{"compound": "half-Heusler TiPtGe", "space_group": "F-43m", "system": "at 600 K", "method": "r2SCAN", "median free path (heat carriers) [nm]": 76, "median speed (heat carriers) [km/s]": 2.5, "median lifetime (heat carriers) [ps]": 20}
{"compound": "RuIn3", "space_group": "No. 136", "system": "+2.4% uniaxial deformation along [110], cell otherwise fixed", "method": "r2SCAN", "lowest optical phonon at the zone centre (negative if imaginary) [cm⁻¹]": 48.44}